DFT results

MoScBiO6 (P-31c, no. 163) / DFT (r2SCAN) / VB1–VB2 splitting: 1.11 eV
Sr3OS2 (C2/c) / DFT (r2SCAN) / VB1–VB2 splitting: 0.23 eV